Within r²SCAN, rhombohedral MgCd3Ge2O8 (space group R-3m, No. 166) is found to have a unit cell volume (hexagonal axes) of 501.1 Å³, a number of formula units Z of 3 and a volume per atom of 11.93 Å³.
Within LDA, hexagonal BaPtTe (space group P-6m2, No. 187) is found to have a unit-cell volume of 82.01 Å³ and a number of formula units Z of 1.